Crystal, Space group, Method, Remark, Result
BeSiP, R-3m, r²SCAN, -, unit cell volume (hexagonal axes) 299.2 Å³; number of atoms in the cell 18; volume per atom 16.62 Å³
TiNbAl, P6_3/mmc, HSE06, -, volume of the unit cell (6 atoms) 99.19 Å³; volume per atom 16.53 Å³
Lu2AsBi, R-3m, MACE-MPA-0 (machine-learned potential), -, "unit cell volume (hexagonal axes, 12 atoms) 315.8 Å³"
In2Ga2Sn5S16, P-3m1, HSE06+D3, -, unit cell volume 541.5 Å³; number of formula units Z 1
MgSnN2, R3m, PBEsol, -, "unit cell volume (hexagonal axes, 12 atoms) 168.9 Å³; volume per atom 14.07 Å³"
AlVTe2O8, P2_1/c, r²SCAN, -, volume of the unit cell 627.4 Å³; number of formula units Z 4; volume per atom 13.07 Å³
BaSrAg2P2, P-3m1, LDA, -, volume of the unit cell 138.2 Å³; number of atoms in the cell 6; volume per atom 23.03 Å³
SmRuGe, Pnma, r²SCAN, -, volume of the unit cell 231.1 Å³; number of formula units Z 4; volume per atom 19.26 Å³
H2Zn2O3, P-3m1, BEEF-vdW, -, volume of the conventional unit cell 67.73 Å³; number of formula units Z 1
LuRhF6, R-3, PBEsol, doubtful, "cell volume (hexagonal axes, 24 atoms) 358.7 Å³; volume per atom 14.95 Å³"
CaSnS2, P4/nmm, r²SCAN, -, unit-cell volume (8 atoms) 192.6 Å³; volume per atom 24.08 Å³
TiW5Al2C4, P3m1, r²SCAN, -, cell volume (Z = 1) 148.7 Å³
Ba8V7O22, C2/m, r2SCAN+U+rVV10, -, unit cell volume 1092 Å³; number of formula units Z 2; volume per atom 14.76 Å³
Gd2Ni8SnGe, Immm, r²SCAN, -, cell volume V 347.9 Å³; number of formula units Z 2
LaYIrZn, F-43m, r²SCAN, -, cell volume V (Z = 4) 363.0 Å³
Au2Si3Bi, P21/m, r²SCAN, -, unit cell volume 262.3 Å³; number of formula units Z 2; volume per atom 21.86 Å³
Ti11Mo5N15, P4mm, PBEsol, -, cell volume 299.2 Å³; number of atoms in the cell 31
C2H8Cl2N4Se2Zn, P-1, rVV10, -, conventional cell volume 535.5 Å³; number of atoms in the cell 38
MoPt2-type VPt2, -, r2SCAN+D3, -, unit cell volume 85.86 Å³; number of atoms in the cell 6
rock-salt ZrN, Fm-3m, PBEsol, -, volume of the unit cell 94.49 Å³; number of formula units Z 4
Ta2W4PdAu, Pmma, r²SCAN, -, cell volume (Z = 2) 261.9 Å³
BaLaGaO4, I4mm, r²SCAN, -, volume of the unit cell (Z = 2) 198.2 Å³
SiTe2, Pa-3, rVV10, -, volume of the unit cell 356.6 Å³; number of atoms in the cell 12
zinc-blende AlAs, F-43m, AFQMC, -, unit cell volume 183.4 Å³; number of atoms in the cell 8; volume per atom 22.92 Å³
Ni6GaAl5, Cmmm, r²SCAN, -, cell volume V (Z = 2) 282.2 Å³; volume per atom 11.76 Å³
IrPb, Cmcm, r2SCAN+SOC, -, conventional cell volume 168.2 Å³; number of formula units Z 4
Nb3As, Pm-3n, r2SCAN+SOC, -, conventional cell volume (Z = 2) 134.6 Å³
LaAc2Al3, P6_3/mmc, r²SCAN, -, unit cell volume (Z = 2) 358.4 Å³; volume per atom 29.87 Å³
CuGa2Te4, P-42m, r2SCAN+rVV10, -, cell volume V (7 atoms) 202.0 Å³
In2MnNi, P4/mmm, PBE, -, unit cell volume 66.90 Å³; number of formula units Z 1
Sc2NiPd, P4/mmm, HSE06, -, conventional cell volume (Z = 1) 67.43 Å³
Mg3CdTe4, P-43m, r2SCAN+rVV10, -, conventional cell volume (8 atoms) 269.4 Å³